First-principles data

PBEsol run on InAl5B2N8 (P3m1) finished: unit-cell volume = 158.6 Å³, number of atoms in the cell = 16
PBEsol run on LaScCu2O2Te2 (P4mm) finished: unit cell volume (Z = 1) = 144.5 Å³, volume per atom = 18.06 Å³
PBEsol run on Ti4AuC2Sb (P-6m2) finished: unit cell volume (Z = 1) = 112.1 Å³, volume per atom = 14.01 Å³
r2SCAN run on Cr5Rh6Ge (Immm) finished: unit cell volume (Z = 2) = 326.9 Å³
r2SCAN+U+rVV10 run on Cs2RbMnCl6 (I4/mmm) finished: cell volume V = 637.2 Å³, number of formula units Z = 2
LDA run on RuAuSn4 (P4/mmm) finished: conventional cell volume = 134.1 Å³, number of formula units Z = 1
PBEsol run on In4PBiSb2 (R3m) finished: unit cell volume (hexagonal axes) = 791.5 Å³, number of atoms in the cell = 24
r2SCAN+U run on calcite-type CrBO3 finished: cell volume V (hexagonal axes, Z = 6) = 260.4 Å³, volume per atom = 8.680 Å³
LAK run on Sr3InO (Pm-3m) finished: unit cell volume = 146.1 Å³, number of formula units Z = 1
SevenNet-l3i5 (machine-learned potential) run on W4NbMo3 (Cm) finished: unit cell volume = 260.0 Å³, number of atoms in the cell = 16, volume per atom = 16.25 Å³
r2SCAN+rVV10 run on ZnSi2O5 (P2/c) finished: volume of the conventional unit cell = 457.9 Å³, number of formula units Z = 4, volume per atom = 14.31 Å³
PBE+D3(BJ) run on SnMgO2 (P4mm) finished: unit-cell volume = 68.40 Å³, number of formula units Z = 1